Computed values

trigonal KCdNpCl6 (P-31c) was studied in r2SCAN+U, where its total spin moment equals 4.00 μB per formula unit. Within SOGGA, tetragonal Rh3Co5 (I-4m2) (remark: another spin order may be lower) is found to have a total spin moment of 10.27 μB per formula unit. Within PBEsol, orthorhombic Mn3AlB4 (Pmmm) (remark: other calculations of this phase find no net moment) is found to have a total spin moment of 2.12 μB per formula unit. hexagonal ReOsB4 (P-6m2) was studied in r2SCAN, where its total spin moment equals 0.00 μB per formula unit.